First-principles data

compound	method	remark	κAF(300 K) [W/(m·K)]	Dth at 300 K [mm²/s]
amorphous Sb16Se8Te76	r2SCAN+rVV10	a learned potential made the glass; this method failed its lab check; its conductivities tend to be low	0.158	0.137
amorphous Hf48Zr31Al21 oxynitride with 7% N	r2SCAN+rVV10	a learned potential made the glass; this method failed its lab check; its conductivities tend to be low	0.889	0.350
amorphous Si0.08C0.83N0.09 (mass density 2.609 g cm⁻³)	r2SCAN+rVV10	a learned potential made the glass; this method failed its lab check; its conductivities tend to be low	1.64	0.853
amorphous Ti0.52La0.36Al0.12O1.76	r2SCAN+rVV10	a learned potential made the glass; this method failed its lab check; its conductivities tend to be low	0.873	0.366
amorphous In0.4Sn0.34Si0.26O1.8	r2SCAN+rVV10	a learned potential made the glass; this method failed its lab check; its conductivities tend to be low	0.676	0.292
amorphous Hf0.82Sc0.12Si0.06OxNy (N/(N+O) = 0.3)	r2SCAN+rVV10	a learned potential made the glass; this method failed its lab check; its conductivities tend to be low	0.795	0.324
amorphous Ti50Ta26Zr24 oxide	r2SCAN+rVV10	a learned potential made the glass; this method failed its lab check; its conductivities tend to be low	0.945	0.377
amorphous Ge28Sb17Se55	r2SCAN+rVV10	a learned potential made the glass; this method failed its lab check; its conductivities tend to be low	0.168	0.122
amorphous Hf0.5Lu0.39Si0.11OxNy (N/(N+O) = 0.47)	r2SCAN+rVV10	a learned potential made the glass; this method failed its lab check; its conductivities tend to be low	0.688	0.296
amorphous Zr54La46 oxide	r2SCAN+rVV10	a learned potential made the glass; this method failed its lab check; its conductivities tend to be low	0.830	0.363
amorphous S43Sb57	r2SCAN+rVV10	a learned potential made the glass; this method failed its lab check; its conductivities tend to be low	0.179	0.132
amorphous Hf45Zr23Si18Al14 oxynitride with 23% N	r2SCAN+rVV10	a learned potential made the glass; this method failed its lab check; its conductivities tend to be low	0.799	0.333
amorphous Al0.78Ti0.22O1.61	r2SCAN+rVV10	a learned potential made the glass; this method failed its lab check; its conductivities tend to be low	1.42	0.565
amorphous B0.46N0.46H0.08 (mass density 2.595 g cm⁻³)	r2SCAN+rVV10	a learned potential made the glass; this method failed its lab check; its conductivities tend to be low	1.73	0.779
amorphous Hf0.51Zr0.29Lu0.12Si0.08OxNy (N/(N+O) = 0.29)	r2SCAN+rVV10	a learned potential made the glass; this method failed its lab check; its conductivities tend to be low	0.782	0.325
amorphous Zr0.63Zn0.37O1.63	r2SCAN+rVV10	a learned potential made the glass; this method failed its lab check; its conductivities tend to be low	0.999	0.379
amorphous Si0.73Al0.22Ca0.05O1.84	r2SCAN+rVV10	a learned potential made the glass; this method failed its lab check; its conductivities tend to be low	0.920	0.511
amorphous Zr0.63Si0.23Ba0.14O1.86	r2SCAN+rVV10	a learned potential made the glass; this method failed its lab check; its conductivities tend to be low	0.744	0.340
amorphous Zr0.84Hf0.1La0.06OxNy (N/(N+O) = 0.08)	r2SCAN+rVV10	a learned potential made the glass; this method failed its lab check; its conductivities tend to be low	0.944	0.386
amorphous Ti0.9Bi0.1O1.95	r2SCAN+rVV10	a learned potential made the glass; this method failed its lab check; its conductivities tend to be low	1.10	0.424
amorphous Ge14Se47Te39	r2SCAN+rVV10	a learned potential made the glass; this method failed its lab check; its conductivities tend to be low	0.130	0.108